Calculated properties

Formula & Space group & Functional & Remark & Result \\
\hline
TaGa3 & I4/mmm & r2SCAN + spin-orbit coupling & The undoped crystal's own electrons and holes change the coefficient by 10 μV/K or more up to 10²¹ per cm³ at 300 K, up to 10²¹ at 600 K and up to 10²¹ at 900 K, and the second set's often at heavier doping and lower temperature too. Those values, of which some even have their sign reversed, hang on the overlap, and on giving electrons and holes the same relaxation time. HSE06 gives these bands no gap & n$_i$(300 K) 4.2e+20 cm^-3; n$_i$(600 K) 5.4e+20 cm^-3; n$_i$(900 K) 6.9e+20 cm^-3 \\
rhombohedral Ti$_2$Ru$_3$As$_2$ & R3m & r2SCAN + spin-orbit coupling & The undoped crystal's own electrons and holes change the coefficient by 10 μV/K or more up to 10¹⁸ per cm³ at 600 K and up to 10¹⁹ at 900 K, and the second set's often at heavier doping and lower temperature too. Those values hang on the gap, and on giving electrons and holes the same relaxation time. r2SCAN usually makes a gap too narrow. HSE06 gives these bands a gap of 0.86 eV & n$_i$(300 K) 9.4e+14 cm^-3; n$_i$(600 K) 6.8e+17 cm^-3; n$_i$(900 K) 9.6e+18 cm^-3 \\
rock salt scandium monoantimonide & - & HSE06 + spin-orbit coupling & - & n$_i$(300 K) 6.3e+20 cm^-3; n$_i$(600 K) 6.5e+20 cm^-3; n$_i$(900 K) 6.8e+20 cm^-3 \\
monoclinic FePTe & P2$_1$/c & r2SCAN + spin-orbit coupling & The undoped crystal's own electrons and holes change the coefficient by 10 μV/K or more up to 10¹⁹ per cm³ at 900 K, and the second set's often at heavier doping and lower temperature too. Those values, of which some even have their sign reversed, hang on the gap, and on giving electrons and holes the same relaxation time. r2SCAN usually makes a gap too narrow & n$_i$(600 K) 4.3e+16 cm^-3; n$_i$(900 K) 2.8e+18 cm^-3 \\
orthorhombic Ag$_5$BiSe$_4$ & Immm & HSE06 + spin-orbit coupling & - & n$_i$(300 K) 1.2e+16 cm^-3; n$_i$(600 K) 1.7e+18 cm^-3; n$_i$(900 K) 1.2e+19 cm^-3 \\
rhombohedral silver bismuthate & R-3 & HSE06 + spin-orbit coupling & - & n$_i$(300 K) 1.6e+19 cm^-3; n$_i$(600 K) 4.6e+19 cm^-3; n$_i$(900 K) 9e+19 cm^-3 \\
tetragonal ordered Sn$_{0.25}$Ge$_{0.25}$Si$_{0.5}$ & I-42d & HSE06 + spin-orbit coupling & - & n$_i$(600 K) 2.8e+15 cm^-3; n$_i$(900 K) 1.5e+17 cm^-3 \\
monoclinic CaYAgSe$_3$ & P2$_1$/m & r2SCAN + spin-orbit coupling & The undoped crystal's own electrons and holes change the coefficient by 10 μV/K or more up to 10¹⁸ per cm³ at 900 K, and the second set's often at heavier doping and lower temperature too. Those values hang on the gap, and on giving electrons and holes the same relaxation time. r2SCAN usually makes a gap too narrow. HSE06 gives these bands a gap of 1.52 eV & n$_i$(600 K) 1.9e+15 cm^-3; n$_i$(900 K) 1.1e+17 cm^-3 \\